First-principles data

1. TaCoAu2 (P4mm): r2SCAN meta-GGA sizes of spin moments (with spin-orbit coupling, Co) 1.79 μB